Computed values

RbV(SO4)2 (R-3)
functional: r2SCAN + spin-orbit coupling
spin magnetisation: 0.14 T

TiNbMnCo (F-43m)
functional: r2SCAN + spin-orbit coupling
spin magnetisation: 0.24 T